Fe-langasite Sr3Fe3Si2SbO14 (120° magnetically ordered state) was studied in DFT-r2SCAN, where its magnetic moment equals 0.0 μ_B/atom.

Within DFT-r2SCAN, Zr2Nb3CrN6 (space group P3m1, #156) is found to have a magnetic moment of 0.2 μ_B/atom.

Within r2SCAN+U, Ba2Ce2O5 (space group C2/m, #12) is found to have a magnetic moment of 0.0 μ_B/atom.

Within r2SCAN+rVV10, Ba4Bi2I (space group I-42d, #122) is found to have a magnetic moment of 0.1 μ_B/atom.

Ni(NO3)2 (nickel dinitrate) (space group P21/c, #14) was studied in r2SCAN+U, where its magnetic moment equals 0.0 μ_B/atom.

Within DFT-PBEsol, Nb6Mo4CoRu (space group I4/mmm, #139) is found to have a magnetic moment of 0.1 μ_B/atom.

Within DFT-r2SCAN, Lu24Cu7FeO48 (space group P-1, #2) (remark: the magnetic order is undecided) is found to have a magnetic moment of 0.0 μ_B/atom.

FeTh8S17 (space group C2/m, #12) was studied in DFT-r2SCAN, where its magnetic moment equals 0.0 μ_B/atom.

Within mBEEF, CoPt2Pd2 (space group I4mm) is found to have a magnetic moment of 0.6 μ_B/atom.

Within DFT-r2SCAN, Ba6Ga2O8(O2) (space group I4/m, #87) is found to have a magnetic moment of 0.0 μ_B/atom.

Within DFT-r2SCAN, NaEuPd4 (space group F-43m, #216) is found to have a magnetic moment of 1.1 μ_B/atom.

Within DFT-r2SCAN, SrCu2O2 (space group I41/amd) is found to have a magnetic moment of 0.0 μ_B/atom.

Fe7GaAl4 (space group P-3m1) was studied in DFT-HSE06, where its magnetic moment equals 1.5 μ_B/atom.

Within DFT-r2SCAN, C11b HfPd2 is found to have a magnetic moment of 0.0 μ_B/atom.

Within r2SCAN+U, Ni3IrO5 (space group Cmcm, #63) (remark: the magnetic order is undecided) is found to have a magnetic moment of 0.0 μ_B/atom.

Rh3NiGa2 (space group P2/m, #10) (at the lattice parameters of Rh3PtGa2) was studied in DFT-r2SCAN, where its magnetic moment equals 0.2 μ_B/atom.

HfRhIrSn (space group F-43m) was studied in DFT-r2SCAN, where its magnetic moment equals 0.0 μ_B/atom.

Within DFT-r2SCAN, Ca2MoO5 (space group C2, #5) is found to have a magnetic moment of 0.0 μ_B/atom.

A-site-ordered spinel CuInCr4Se8 (moments aligned in the same direction) was studied in DFT-PBEsol, where its magnetic moment equals 0.9 μ_B/atom.

Tl2USnS4 (space group P2/m, #10) was studied in r2SCAN+rVV10, where its magnetic moment equals 0.0 μ_B/atom.

Within DFT-r2SCAN, Cr5Ge3C (space group P63/mcm) is found to have a magnetic moment of 1.0 μ_B/atom.

Within DFT-r2SCAN, GeMo2N4 (space group Pnma, #62) is found to have a magnetic moment of 0.0 μ_B/atom.

Within r2SCAN+rVV10, C12H20CuN10O6 (space group P-1, #2) is found to have a magnetic moment of 0.0 μ_B/atom.

Within DFT-r2SCAN, TiTa4Fe5 (space group P4/mmm, #123) is found to have a magnetic moment of 0.4 μ_B/atom.

Hf4CoN2 (space group Cmcm, #63) was studied in DFT-r2SCAN (remark: the magnetic order is undecided), where its magnetic moment equals 0.0 μ_B/atom.

Within DFT-PBEsol, the (11-20) surface of Co4NiAl3 (space group R3m) (5.2 Å film) is found to have a magnetic moment of 0.7 μ_B/atom.

Within r2SCAN+rVV10, CsHgBr3 (space group C2/c, #15) is found to have a magnetic moment of 0.0 μ_B/atom.

Within r2SCAN+rVV10, MoCo4Al3 (space group P4/mmm, #123) is found to have a magnetic moment of 0.4 μ_B/atom.

CaFe3 (space group P4mm, #99) was studied in DFT-r2SCAN, where its magnetic moment equals 2.2 μ_B/atom.

CuRuO3 (space group P1, #1) was studied in DFT-r2SCAN, where its magnetic moment equals 0.0 μ_B/atom.

Tl24Mg3ZnCl32 (space group Pm-3m, #221) was studied in HSEsol, where its magnetic moment equals 0.0 μ_B/atom.

CaMnSi2O6 (space group R-3) (-2% uniaxial strain along [11-20]) was studied in DFT (LDA), where its magnetic moment equals 0.5 μ_B/atom.